Simulation summary

| Formula | Space group | System | Method | Remark | Result | lab value |
|---|---|---|---|---|---|---|
| PdIrTe3 | Cmc21 | - | DFT (r2SCAN) | - | average Pd Bader charge -0.14 e; average Ir Bader charge -0.40 e; average Te Bader charge 0.18 e | - |
| Pt<sub>8</sub>Zn intermetallic | I4/mmm, tetragonal | - | DFT (r2SCAN) | - | electric field gradient V<sub>zz</sub> at Zn -0.02 ×10²¹ V/m² | - |
| iron thorium sulfide (FeTh<sub>2</sub>S<sub>5</sub>) | C2/c, monoclinic | at 300 kelvin | DFT (r2SCAN) | - | ω at 50% κ<sub>ph</sub> accumulation 39 cm^-1; ω at 90% κ<sub>ph</sub> accumulation 92 cm^-1 | - |
| SnO | Pca21 | (010) surface | r²SCAN+rVV10 | - | γ<sub>surf</sub> 0.2 J m⁻² | - |
| 4H-carborundum | - | point defect Ba<sub>C</sub>, 2b site (1/3, 2/3, 0.44) | r²SCAN with HSE06 band edges | further charges may be stable | full width at half maximum of the emission band at 300 K for hole capture at charge +1 0.33 eV | - |
| calcium lanthanum germanide (CaLa<sub>3</sub>Ge<sub>2</sub>) | Pmc2<sub>1</sub>, orthorhombic | - | DFT (r2SCAN) | - | shortest La–Ge bond length 3.06 Å; shortest Ca–Ge bond length 3.19 Å | - |
| amorphous InGaZnO4 | - | Pd on In's site, mean over sites | hybrid DFT (HSE06) | this method missed its lab check; a learned potential made the glass | ε<sub>vert</sub>(+1→0) − E<sub>VBM</sub> 2.23 eV; E<sub>CBM</sub> − ε<sub>vert</sub>(+1→0) 0.46 eV; ε<sub>vert</sub>(-1→0) − E<sub>VBM</sub> 0.68 eV; E<sub>CBM</sub> − ε<sub>vert</sub>(-1→0) 2.01 eV; ε<sub>vert</sub>(-2→-1) − E<sub>VBM</sub> 1.84 eV; E<sub>CBM</sub> − ε<sub>vert</sub>(-2→-1) 0.86 eV | - |
| LaAl<sub>4</sub> intermetallic | Imma, orthorhombic | - | DFT (r2SCAN) | - | color coordinate L* 86; a* coordinate in CIELAB color space -1; CIELAB b* -1; C*<sub>ab</sub> 1 | - |
| AgGa<sub>4</sub>Al<sub>5</sub> intermetallic | C2/m, monoclinic | - | DFT (r2SCAN) | - | unscreened Drude plasma energy 9.19 eV; lowest of the three principal unscreened plasma energies 7.92 eV; lowest plasmon frequency 14.50 eV; −Re(ε)/Im(ε) at a wavelength of 633 nm 2.6; solar absorptance α<sub>s</sub> (opaque) 9 %; T<sub>lum</sub> (film thickness 10 nm) 9 % | - |
| ordered In<sub>0.75</sub>Ga<sub>0.25</sub>N | Cm, monoclinic | point defect C<sub>N</sub>, Wyckoff 2a, (x, y, z) = (0.43, 0, 0.1), μ<sub>i</sub> fixed by the compound's decomposition products | r²SCAN with HSE06 band edges | further charges may be stable | formation energy at the VBM for charge state +1 1.98 eV; formation energy at the VBM for charge state 0 2.98 eV; formation energy at the VBM for charge state -1 4.24 eV | - |
| ZrNb<sub>2</sub>Si<sub>3</sub>Ge<sub>3</sub> | C2, monoclinic | - | DFT (r2SCAN) | - | average Zr-site bond length (10 nearest neighbors) 2.802 Å | - |
| KCu2RuBr8 | P-1 | - | r²SCAN+rVV10 | - | electron DOS mass m<sub>de</sub> 4.8 m_0; effective conduction band density of states (300 K) 2.7e+20 cm^-3; E(next same-spin CB) − E(lowest CB) 0.05 eV; effective mass of holes 2.6 m_0; m*<sub>DOS</sub>,h 3.2 m_0; hole effective density of states (Nv) at 300 K 1.5e+20 cm^-3 | - |
| potassium copper zinc fluoride (K<sub>3</sub>CuZn<sub>2</sub>F<sub>9</sub>) | C2/m, monoclinic | - | DFT (r2SCAN) | - | average electron effective mass 7.30 m_0 | - |
| ordered Mg<sub>0.25</sub>Cd<sub>0.75</sub>Te | Amm2, orthorhombic | - | r²SCAN+rVV10 | - | net spin moment 0.0 Bohr magnetons per atom | - |
| rubidium beryllium fluoride (Rb<sub>3</sub>BeF<sub>5</sub>) | I4/mcm, tetragonal | - | DFT (r2SCAN) | - | energy offset between the first and second valence bands 0.00 eV | - |
| C6H18FeHgN4S5Sb2 | P-1 | - | r²SCAN+rVV10 | - | 2p-projected electron count per C site in the occupied bands 2.8; carbon 2p band centre (filled states only, valence band top at zero) -7.11 eV; 3p-projected electron count per S site in the occupied bands 4.8; sulfur 3p band centre (filled states only, valence band top at zero) -3.04 eV | - |
| Ti3Sn | Cmcm | - | DFT (r2SCAN) | - | net spin moment 0.0 Bohr magnetons per atom | - |
| GeTiN2O | I4mm | - | hybrid DFT (HSE06) | - | calculated minimum vertical band gap 2.330 eV | - |
| PbCl2-type thorium(IV) sulfide | Pnma, orthorhombic | - | vdW-DF2 | - | ΔH<sub>f</sub> -2.2 eV atom⁻¹ | formation enthalpy -627 kJ/mol (orthorhombic) |
| ZrTiAg intermetallic | I4mm, tetragonal | uniaxially strained by +2% along [100] | DFT (r2SCAN) | - | min. optical phonon freq. at Γ (imag. as negative) 122.5 cm^-1 | - |
| Hf<sub>4</sub>NbRu<sub>5</sub> intermetallic | P4/mmm, tetragonal | - | DFT (r2SCAN) | - | shortest Nb–Ru bond length 2.76 Å; shortest Hf–Ru bond length 2.79 Å | - |
| potassium copper sulfide (KCuS) | Pnma, orthorhombic | - | r²SCAN+rVV10 shifted to the HSE06 gap | - | refractive index along the a axis at 589 nm 1.86; refractive index for 589 nm light polarised parallel to the b-axis 2.35; refractive index at 589 nm for light polarized along c 1.95 | - |
| TiSi(110) [Pnma]/InP(110) [F-43m] interface | - | - | r²SCAN+rVV10 | - | shortest interfacial contact distance 2.25 Å; interfacial dipole shift -0.37 eV | - |
| ytterbium ruthenium boride (YbRuB<sub>4</sub>) | Pbam, orthorhombic | - | DFT (r2SCAN) | - | C<sub>11</sub> 485 GPa; C<sub>12</sub> 102 GPa; C<sub>13</sub> 102 GPa; C<sub>22</sub> 487 GPa; C<sub>23</sub> 103 GPa; C<sub>33</sub> 421 GPa | - |
| NaBi3O4I2 | Amm2 | - | DFT (r2SCAN) | - | shortest Bi–O bond length 2.23 Å; shortest Na–O bond length 2.39 Å; shortest Na–I bond length 3.55 Å; shortest Bi–I bond length 3.58 Å | - |
| CaCuIn<sub>2</sub> intermetallic | Cmcm, orthorhombic | at a pressure of 1 GPa | hybrid DFT (HSE06) | - | calculated bandgap 0.0 eV | - |
| Rb<sub>3</sub>CdB<sub>5</sub>O<sub>10</sub> | P2<sub>1</sub>/c, monoclinic | - | r²SCAN shifted to the HSE06 gap | - | long-wavelength refractive index 1.55; clamped-ion dielectric permittivity ε(∞) 2.41; optical constant n at 589 nm 1.57; optical birefringence (λ → ∞) 0.012; optical anisotropy Δn (589 nm) 0.012; Abbe number V<sub>d</sub> 64 | - |
| SrNpO<sub>2</sub>(SeO<sub>3</sub>)<sub>2</sub> | P-1, triclinic | - | r²SCAN+U | - | 2p-projected electron count per O site in the occupied bands 4.7; oxygen 2p band centre (filled states only, valence band top at zero) -2.42 eV | - |
| yttrium tantalum nitride (YTaN<sub>2</sub>) | P6<sub>3</sub>/mmc, hexagonal | cell parameters taken from ScTaN<sub>2</sub> | DFT-PBEsol | doubtful | phonon-limited basal-plane resistivity at 300 K 20.61 micro-ohm cm; c-axis electron-phonon resistivity at 300 K 18.30 micro-ohm cm; electron-phonon mass enhancement parameter λ 0.052; electron mean free path at 300 K 68.31 nm | - |
| CuSeO4·H2O | P-1 | - | DFT (r2SCAN) | - | C<sub>24</sub> -28.2 GPa; C<sub>25</sub> -8.2 GPa; C<sub>26</sub> 12.3 GPa; C<sub>34</sub> -20.3 GPa; C<sub>35</sub> -1.3 GPa; C<sub>36</sub> -0.2 GPa | - |
| NdOI | P4/nmm, tetragonal | - | r²SCAN+rVV10 | - | valence-band hole effective mass within the ab plane 0.76 m_0; m<sub>h</sub>* along c 1.6 m_0 | - |
| rubidium lithium osmium chloride (RbLiOsCl<sub>6</sub>) | P312, trigonal | - | r²SCAN+rVV10 | - | electric field gradient V<sub>zz</sub> at Rb -3.55 ×10²¹ V/m²; η of the EFG at Rb 0.00; modulus of the rubidium nuclear quadrupole coupling e²Qq/h 11.5 MHz; frequency of the uppermost Rb NQR line 5.73 MHz; η of the EFG at Li 0.00 | - |